SevenNet-0 (machine-learned potential) predicts that MnCo$_{3}$ (R-3m) has a volume of the conventional unit cell (hexagonal axes, Z = 9) of 377.4 Å³.
MACE-MPA-0 (machine-learned potential) predicts that BeCuAgSiS$_{4}$ (I-4) has a cell volume V (Z = 2) of 291.8 Å³.
r2SCAN+rVV10 gives Nb₄WCN₄ (R3m, No. 160) a unit cell volume (hexagonal axes) of 320.9 Å³ and a number of atoms in the cell of 30.
DFT-r2SCAN gives Ca$_{2}$Fe$_{3}$O$_{8}$ (P-1) a volume of the conventional unit cell (13 atoms) of 150.3 Å³.
Stillinger-Weber (force field) gives Cd3S2Se (P-4m2) a unit cell volume (12 atoms) of 309.1 Å³.
PBE+U predicts that Gd$_{2}$SnGe$_{6}$ (C2/m) has a volume of the conventional unit cell (36 atoms) of 820.4 Å³.
DFT-r2SCAN gives CsRbAuF$_{6}$ (Cm) a unit cell volume (18 atoms) of 325.1 Å³.
PET-OMAD-S+D3(BJ) (machine-learned potential) gives Ba$_{4}$BiTe$_{2}$Br (I4/mmm) a unit cell volume of 637.5 Å³, a number of atoms in the cell of 16 and a volume per atom of 39.85 Å³.
HSE06+D3 predicts that Bi$_{2}$Mo$_{2}$O$_{9}$ (P2$_{1}$/c) (remark: D3 may have made this false) has a cell volume V of 1493 Å³, a number of atoms in the cell of 104 and a volume per atom of 14.36 Å³.
DFT-HSE06 predicts that BaSrBiI (R3m) has a unit cell volume (hexagonal axes) of 533.6 Å³ and a number of atoms in the cell of 12.
DFT-r2SCAN predicts that cubic Laves phase HoRh$_{2}$ has a unit cell volume (24 atoms) of 415.2 Å³.
r2SCAN+rVV10 gives RbKCrCl4 (P21) a unit cell volume (14 atoms) of 395.4 Å³.